double perovskite Ba2CoMoO6 | r²SCAN | volume of the unit cell (Z = 4): 523.1 Å³
WMoGeSi (space group P3m1, trigonal) | PET-MAD-S 1.6 (machine-learned potential) | cell volume V: 61.48 Å³ | number of formula units Z: 1 | volume per atom: 15.37 Å³
CaScPt2Zn (space group I-4m2, tetragonal) | HISS | unit cell volume: 203.9 Å³ | number of formula units Z: 2
Sn4Te3S (space group P2/c, monoclinic) | r²SCAN+rVV10 | volume of the conventional unit cell: 488.2 Å³ | number of atoms in the cell: 16